First-principles data

W3Te2Se4 (space group Cm, no. 8), elements: metals / r²SCAN+rVV10 / formation energy of the most stable exchange antisite pair 7.63 eV
CuIn2AsSe2 (space group I-4m2) / r²SCAN+rVV10 / formation energy of the most stable exchange antisite pair 0.40 eV
MgBe2P2 (space group P-3m1, no. 164) / r²SCAN / formation energy of the most stable exchange antisite pair 2.24 eV
Ba2Cu2ThTe5 (space group C2/m, no. 12) / r²SCAN (remark: another defect is cheaper) / formation energy of the most stable exchange antisite pair 1.33 eV
V6MnGa (space group Pm-3, no. 200) / r²SCAN / formation energy of the most stable exchange antisite pair 0.06 eV
ZnWN2 (space group R3m, no. 160) / r²SCAN / formation energy of the most stable exchange antisite pair 6.16 eV
Fe3Rh2Al (space group P4/mmm, no. 123), elements: metals / r²SCAN / formation energy of the most stable exchange antisite pair 0.62 eV